First-principles data

compound	symmetry	functional	spin magnetic moment of Eu [μ_B]	measured
rock-salt EuTe	Fm-3m	HSE06+D3	6.94	ordered moment 6.94 μB (NaCl type, for Eu, extrapolated to 0 K)